Computed values

Calculations on MgLa₂FeO₆ (R-3) with r2SCAN (remark: doubtful) yield a volume of the unit cell (hexagonal axes) of 355.3 Å³ and a number of formula units Z of 3.

With PBEsol, we obtain for Ni₃In₂ (P-3m1) a volume of the unit cell of 76.22 Å³ and a number of atoms in the cell of 5.